{"compound": "OsI2Cl8", "space_group": "C2/m", "method": "r²SCAN+rVV10", "volume [A^3/atom]": 29.4}
{"compound": "Nb2TiLa2Ba2O12", "space_group": "R-3", "method": "DFT (r2SCAN)", "formation energy per atom [eV per atom]": -3.41}
{"compound": "Al2BeSiN4", "space_group": "I-42m", "method": "hybrid DFT (HSE06)", "remark": "doubtful", "reciprocal of the direction-averaged inverse hole effective mass [m0]": 0.691}
{"compound": "Li4ZrF8", "space_group": "Pnma", "method": "DFT (r2SCAN)", "nearest-neighbour bond length d(Li–F) [Å]": 1.92, "nearest-neighbour bond length d(Zr–F) [Å]": 2.03}
{"compound": "silver selenate (011)/silver indium selenide (110) stack", "method": "r²SCAN+rVV10", "ideal work of separation [J/m^2]": 0.731, "minimum interfacial distance [Å]": 2.13, "potential step due to the interface dipole [eV]": 0.372}
{"compound": "CuMoNbZr", "space_group": "F-43m", "method": "MACE-MPA-0 (machine-learned potential)", "Hill-averaged shear modulus GH [GPa]": 43.31, "Hill-averaged Young's modulus [GPa]": 118.8, "second-order elastic constant C11 [GPa]": 199.4, "second-order elastic constant C12 [GPa]": 131.9, "second-order elastic constant C44 [GPa]": 51.16, "Hill-averaged Poisson ratio": 0.372}
{"compound": "TiTaCd2", "space_group": "P4/mmm", "method": "r²SCAN+rVV10", "near-Fermi-level density of states (DOS, window half-width ≈ 0.2 eV) [states/eV per atom]": 0.631, "average band velocity magnitude at EF [10⁵ m/s]": 4.798, "spin polarisation in the vicinity of the Fermi level [%]": 1.28, "largest on-site spin moment [Bohr magnetons]": 1.095}
{"compound": "CeTlS2", "space_group": "R-3m", "method": "r²SCAN+rVV10", "VBM offset between the two spin channels [eV]": 1.09, "width of the fully spin-polarized energy window above the CBM [eV]": 0.38}